r²SCAN+rVV10 predicts that tetragonal AgBi7O8Cl8 (110) [P4mm, #99] has an E_surf of 0.83 J m-2.